Computed values

Calculations on Ru5Pt4Mn (P4/mmm) with MACE-MPA-0 (machine-learned potential) (remark: not the ground state; without LO-TO splitting) yield a highest optical phonon frequency at Γ of 208 cm-1.
With r2SCAN meta-GGA, we obtain for Sr₂YbH₂Cl₂F₂ (Cmce) a density of 4.82 g cm⁻³ and a cohesion energy of 4.20 eV/atom.
With HSE06 hybrid DFT, we obtain for Ba₂CdF₆ (I4/mmm) (in the Ba₂CoF₆ lattice) a calculated lowest direct bandgap of 7.458 eV.
Calculations on a randomly substituted solid solution of HgZnSe (Hg fraction 0.371) (F4̄3m) with HSE06 hybrid DFT yield a calculated E_gap with SO coupling of 1.19 eV and a calculated band-gap bowing of 0.80 eV.
Calculations on MnNi6Zn (P-6m2) with MACE-MPA-0 (machine-learned potential) (remark: without LO-TO splitting) yield a highest optical phonon frequency at Γ of 270 cm-1.
Calculations on Mg₂Ni₃Cu (R3̄m) with r2SCAN meta-GGA yield a G-modulus of 61.7 GPa, a Young's modulus of elasticity of 160 GPa, a Poisson coefficient of 0.29, a density of 6.09 g cm⁻³, a bulk modulus of 129 GPa and an elastic anisotropy index Aᵁ of 0.21.
Calculations on Ag2PF6 (C2/c) with r2SCAN meta-GGA yield an Ag-site V_zz of -5.52 ×10²¹ V/m², a P-site V_zz of -0.38 ×10²¹ V/m² and an EFG asymmetry parameter η at the P site of 0.27.
Calculations on NbVF₆ (Fm3̄m) with r²SCAN+U yield a nearest-neighbour Nb–F distance of 1.99 Å and a nearest-neighbour V–F distance of 2.05 Å.
Calculations on antisite tin on the tellurium sublattice (Sn_Te) in Sn₃TeSe₈ (R3̄m) (growth conditions most conducive to defect formation) with r²SCAN+rVV10 with HSE06 band edges (remark: further charges may be stable; Its formation energy is below zero at every Fermi level, so either the crystal takes up this defect in bulk, or a competing phase that would limit it isn't listed) yield an E_f(q = 0, E_F = E_VBM) of -0.12 eV.
Calculations on LaGaAl₂ (Ama2) with r2SCAN meta-GGA yield a R at λ = 450 nm of 60 %, a R at λ = 550 nm of 62 %, a R at λ = 633 nm of 65 % and a R at λ = 650 nm of 65 %.
With r²SCAN+U, we obtain for In₃UBr₂Cl₆ (C2/m) a convex hull distance ΔE_hull of 96 meV/atom and a density of 4.09 g cm⁻³.
With r2SCAN meta-GGA, we obtain for RuIr (Pmmn) a mean Bader atomic volume of ruthenium of 13.0 Å3 and a mean Bader atomic volume of iridium of 14.7 Å3.
Calculations on Ruddlesden-Popper K₃Zn₂F₇ with r2SCAN meta-GGA yield a first moment of the normalized potassium partial phonon density of states of 131 cm-1, a first moment of the normalized zinc partial phonon density of states of 201 cm-1 and a first moment of the normalized fluorine partial phonon density of states of 243 cm-1.
Calculations on NdPdBi (F4̄3m) with r²SCAN+rVV10 yield a number of 6p electrons per bismuth atom in filled states of 3.6 and an occupied Bi 6p band centre relative to the VBM of -2.77 eV.
Calculations on Mg3RhSn (Cmcm) with r2SCAN meta-GGA yield an interband imaginary permittivity ε″ at 3 eV of 15 and an interband imaginary permittivity ε″ at 5 eV of 6.5.
With HISS, we obtain for scheelite CaWO₄ a calculated widest band gap in the vicinity of the Fermi level of 6.708 eV and a calculated energy gap between occupied and unoccupied states of 6.708 eV.
With r2SCAN meta-GGA, we obtain for MgZnSeS (P3m1) a Frohlich constant for electrons of 0.687, an electron polaron stabilization energy of 27 meV, an electron polaron mass of 0.23 m_0, a valence-band Fröhlich constant of 1.71, a polaron binding energy for holes of 69 meV and an effective mass of the hole polaron of 2.2 m_0.
Calculations on L12 Pt₃Ni (under +6.75% shear between [110] and [001]) with r2SCAN meta-GGA yield an average nearest-neighbor distance ⟨d_NN⟩ of 2.659 Å, a minimum first-shell distance around Pt of 2.659 Å and a longest center-to-vertex distance in the Pt coordination polyhedron of 2.789 Å.
With r2SCAN meta-GGA, we obtain for KLuTe₂ (P6₃/mmc) an electron effective mass m* of 0.47 m_0.
With r²SCAN with HSE06 band edges, we obtain for the hydrogen interstitial (Hᵢ) in PX-phase PbTiO₃ (growth conditions most conducive to defect formation) (remark: further charges may be stable) a formation energy ΔE_f with the Fermi level at the center of the bandgap of 0.32 eV.
Calculations on YCu3Al2 (Cmmm) with r2SCAN meta-GGA yield a ΔH_f of -0.45 eV/atom.
Calculations on MgCdHgTe₃ (P4̄m2) with DFT (PBEsol) yield a cell volume per atom of 34.0 A^3/atom.
Calculations on TlSrTeBr (R3m) with r²SCAN+rVV10 yield an average QTAIM charge of Tl of 0.48 e, an average QTAIM charge of Sr of 1.52 e, an average QTAIM charge of Te of -1.17 e and an average QTAIM charge of Br of -0.82 e.
Calculations on Cs₂GaCl₅ (I4mm) with HSE06 hybrid DFT yield a calculated lowest direct bandgap of 4.934 eV.